DFT results

Crystal	Space group	Method	Remark	Result
Sc₄Fe₂AlSi₃	P-1	r2SCAN	-	total spin moment 0.01 μB/formula unit
Rb₂TiO₃	Cmcm	r2SCAN	-	total spin moment 0.00 μB per formula unit
LaRhCo₂	R-3m	HSE06	another spin order may be lower	total magnetic moment 4.12 μB/formula unit
Rh2CuTe	Fm-3m	r2SCAN+rVV10	the magnetic order is undecided	total magnetic moment 0.79 μB/formula unit